DFT results

CSe2 (P42/mnm), at 1.5 GPa; rev-vdW-DF2; electron effective mass 0.68 m_e
Na2NiO2 (Immm, #71), (100)-plane biaxial strain: -1%; PBEsol; electron effective mass 1.17 m_e
Ag8SiS6 (Pna21); r2SCAN; electron effective mass 0.25 m_e
Rb5P4 (C2/m); r2SCAN+rVV10; electron effective mass 1.80 m_e
Li3DyBi2S6 (C2/m, #12); r2SCAN; electron effective mass 0.52 m_e
AuCdAlTe3 (Cm, #8); MVS (remark: doubtful); electron effective mass 0.19 m_e
KLuGeS3 (P21/m, #11); r2SCAN+rVV10; electron effective mass 0.50 m_e
InGaSe3 (C2/m); r2SCAN+rVV10; electron effective mass 0.16 m_e
CsLiHgSe2 (I-4m2, #119); r2SCAN+rVV10; electron effective mass 0.20 m_e
HgZn6Se7 (R3m, #160); HSE06; electron effective mass 0.12 m_e
thortveitite (Sc2Si2O7); PBEsol; electron effective mass 1.91 m_e
RbNbO(P2O7) (P21/c, #14); r2SCAN; electron effective mass 2.80 m_e
Cs2SnSb2 (Ibam, #72); r2SCAN+rVV10; electron effective mass 1.20 m_e
MgZnSeTe (R3m, #160); WC; electron effective mass 0.10 m_e
Ba2FeTeO6 (C2/m, #12); r2SCAN+U; electron effective mass 0.59 m_e
Ga2ZrBr4Cl2 (C2/m, #12); r2SCAN+rVV10; electron effective mass 1.50 m_e